Calculated properties

CaZn2In (space group Pmma) / r²SCAN / energy above hull (E_hull) 33 meV atom⁻¹ / energy of cohesion 2.22 eV atom⁻¹ / density of states at the Fermi level 0.33 per eV per atom / unenhanced Sommerfeld coefficient γ 3.12 mJ/(mol K²) / crystal density 5.69 g cm⁻³
ScZn3 (space group P63/mmc) / r²SCAN / energy above hull (E_hull) 30 meV atom⁻¹ / energy of cohesion 2.44 eV atom⁻¹ / density of states at the Fermi level 0.41 per eV per atom / unenhanced Sommerfeld coefficient γ 3.92 mJ/(mol K²) / crystal density 6.23 g cm⁻³
HfNiAl (space group P-62m) / r²SCAN / energy above hull (E_hull) 0.0 meV atom⁻¹ / energy of cohesion 5.54 eV atom⁻¹ / density of states at the Fermi level 0.30 per eV per atom / unenhanced Sommerfeld coefficient γ 2.13 mJ/(mol K²) / crystal density 9.48 g cm⁻³ / ΔHf (incl. SOC) -0.676 eV atom⁻¹
Ca₆Ga₂O (space group P2₁/c) / r²SCAN / energy above hull (E_hull) 63 meV atom⁻¹ / energy of cohesion 3.27 eV atom⁻¹ / density of states at the Fermi level 0.45 per eV per atom / unenhanced Sommerfeld coefficient γ 9.54 mJ/(mol K²) / crystal density 2.77 g cm⁻³
AgGaMg₂Se₄ (space group I4̄2m) / r2SCAN+rVV10 / phonon entropy at 50 K 48.0 J/(mol K) / phonon entropy at 100 K 114.4 J/(mol K) / phonon entropy at 200 K 220.0 J/(mol K) / phonon entropy at 298 K 292.0 J/(mol K) / phonon entropy at 600 K 426.4 J/(mol K) / phonon entropy at 1000 K 527.2 J/(mol K)
Se₄TeZn₅ (space group R3m) / r²SCAN / phonon entropy at 50 K 52 J/(mol K) / phonon entropy at 100 K 142 J/(mol K) / phonon entropy at 200 K 281 J/(mol K) / phonon entropy at 298 K 374 J/(mol K) / phonon entropy at 600 K 544 J/(mol K) / phonon entropy at 1000 K 670 J/(mol K)
La2PdPtGe2N2 (space group P-4m2), +0.8% uniaxial strain along [110] / PBEsol+DMFT / electronic heat capacity coefficient 6.888 mJ/(mol K²)
OSeZn₂ (space group I4̄2d) / r²SCAN / heat capacity at 50 K and constant volume 24.0 J/(mol K) / heat capacity at 100 K and constant volume 51.6 J/(mol K) / heat capacity at 200 K and constant volume 78.4 J/(mol K) / heat capacity at 298 K and constant volume 88.4 J/(mol K) / heat capacity at 600 K and constant volume 96.8 J/(mol K) / heat capacity at 1000 K and constant volume 98.8 J/(mol K)